DFT results

Formula	Space group	Case	Theory	Remark	Average electron effective mass [m_e]
lanthanum silver fluoride (LaAgF4)	No. 123	-	DFT-r2SCAN	-	0.58
silver nickel chloride (AgNiCl4)	No. 10	-	r²SCAN+U+rVV10	-	1.90
barium magnesium arsenide (BaMg2As2)	No. 139	-	r²SCAN+rVV10	-	0.33
strontium gold oxide (SrAuO2)	No. 12	[010] axis strained uniaxially by -1%	mBJ	doubtful	0.70
wurtzite-derived CdGeN2	-	-	DFT-r2SCAN	-	0.16
C18H12ClN2O2Rh	P-1	-	r²SCAN+rVV10	-	4.80
RbKMnF6	F-43m	-	r²SCAN+U	-	4.10
NaTlPb2Cl6	R3	-	r²SCAN+rVV10	-	1.60
LiCsGeF6	No. 149	-	DFT-r2SCAN	-	0.64
Zn3CdS3Te	No. 156	-	BEEF-vdW	doubtful: the gap is so narrow that the bands may be inverted	0.10
ZrSn(BO3)2	R-3	-	DFT-r2SCAN	-	1.50
strontium aluminum vanadium oxide (Sr2AlV11O22)	No. 38	-	r²SCAN+U	-	10.00